Computed values

crystal & space group & method & result & observed \\
\hline
Na3AgS2 & Ibam & DFT (PBE) & theoretical density 2.81 g/cm^3; formation energy ΔE_cp relative to the most competing phases -42 meV atom⁻¹; cohesive energy 2.87 eV/atom & - \\
CoNi14In7 & Cm & DFT (r2SCAN) & theoretical density 9.18 g/cm^3; formation energy ΔE_cp relative to the most competing phases 70 meV atom⁻¹; cohesive energy 4.01 eV/atom; DOS at the Fermi level 0.76 per eV per atom & - \\
ScMgGe & P63/mmc & DFT (r2SCAN) & theoretical density 4.149 g/cm^3; mean NN distance 2.774 Å; a 4.550 Å; lattice parameter c 6.337 Å; mean bond length between the Mg site and its 7 nearest neighbours 2.879 Å & - \\
GaSeI & P3m1 & r²SCAN+rVV10 & theoretical density 5.09 g/cm^3; formation energy ΔE_cp relative to the most competing phases 46 meV atom⁻¹; cohesive energy 2.99 eV/atom & GaSeI (phase not stated): density 4.23 g/cm³ \\
Sc2AlTe2Br5 & C2/m & r²SCAN+D4 & theoretical density 4.00 g/cm^3; formation energy ΔE_cp relative to the most competing phases 83 meV atom⁻¹ & - \\
Mg5TeO6(TeO3)2 & R3 & r²SCAN+rVV10 & theoretical density 4.65 g/cm^3; formation energy ΔE_cp relative to the most competing phases 76 meV atom⁻¹; cohesive energy 4.64 eV/atom & - \\
Tl2ZrBr6 & P4/mnc & rev-vdW-DF2 & theoretical density 5.64 g/cm^3; formation energy ΔE_cp relative to the most competing phases -54 meV atom⁻¹ & - \\
rubidium germyl (RbGeH3) & P2_1/m & DFT (r2SCAN) & theoretical density 2.83 g/cm^3; formation energy ΔE_cp relative to the most competing phases -36 meV atom⁻¹; cohesive energy 2.52 eV/atom & - \\